* SrPd₄Zn₂Al in R-3m, no. 166: r2SCAN meta-GGA quadrupole coupling size (Zn) 12.2 MHz, highest NQR line (Zn) 3.66 MHz, field gradient Vzz (Al) -0.61 ×10²¹ V/m², field gradient's asymmetry (Al) 0.00, quadrupole coupling size (Al) 2.15 MHz, highest NQR line (Al) 0.646 MHz
* MgPt₂B in P6₂22, no. 180: r2SCAN meta-GGA quadrupole coupling size (B) 1.36 MHz, highest NQR line (B) 0.708 MHz
* KSbSeS in P-1, no. 2: r2SCAN+rVV10 quadrupole coupling size (S) 20.6 MHz, highest NQR line (S) 11.4 MHz
* Tl₃SBr in C2/m, no. 12: r2SCAN+rVV10 quadrupole coupling size (Br) 20.8 MHz, highest NQR line (Br) 11.0 MHz
* CsMo₃Br₃Cl₄ in P-31c, no. 163: r2SCAN+U+rVV10 quadrupole coupling size (Br) 157 MHz, highest NQR line (Br) 79.0 MHz
* TiTaNbRh in P4mm: r2SCAN meta-GGA quadrupole coupling size (Ta) 229 MHz, highest NQR line (Ta) 49.0 MHz, field gradient Vzz (Nb) 9.89 ×10²¹ V/m², field gradient's asymmetry (Nb) 0.00, quadrupole coupling size (Nb) 76.6 MHz, highest NQR line (Nb) 12.8 MHz
* Rb₂InAlSe₄ in Fddd, no. 70: r2SCAN+rVV10 quadrupole coupling size (In) 69.0 MHz, highest NQR line (In) 10.9 MHz, field gradient Vzz (Al) -0.084 ×10²¹ V/m², field gradient's asymmetry (Al) 0.13, quadrupole coupling size (Al) 0.298 MHz, highest NQR line (Al) 0.089 MHz
* LiClO₄·3H₂O in P6₃mc, no. 186: r2SCAN+rVV10 quadrupole coupling size (H) 0.276 MHz, highest NQR line (H) 0.215 MHz, field gradient Vzz (Cl) -0.44 ×10²¹ V/m², field gradient's asymmetry (Cl) 0.00, quadrupole coupling size (Cl) 0.876 MHz, highest NQR line (Cl) 0.438 MHz
* Cs₂InAcBr₆ in P2₁/c, no. 14: r2SCAN+rVV10 quadrupole coupling size (In) 33.3 MHz, highest NQR line (In) 5.54 MHz, field gradient Vzz (Ac) 5.77 ×10²¹ V/m², field gradient's asymmetry (Ac) 0.48
* Sc₃N₂S in P6₃/mmc, no. 194: r2SCAN meta-GGA quadrupole coupling size (S) 5.92 MHz, highest NQR line (S) 2.96 MHz
* KCd4AsP2 in R-3m: r2SCAN+rVV10 quadrupole coupling size (As) 28.4 MHz, highest NQR line (As) 14.2 MHz, field gradient Vzz (P) 0.46 ×10²¹ V/m², field gradient's asymmetry (P) 0.00
* SrBiInCl₆ in P-31c, no. 163: r2SCAN+rVV10 quadrupole coupling size (Bi) 31.0 MHz, highest NQR line (Bi) 5.17 MHz, field gradient Vzz (In) 1.01 ×10²¹ V/m², field gradient's asymmetry (In) 0.00, quadrupole coupling size (In) 18.8 MHz, highest NQR line (In) 3.13 MHz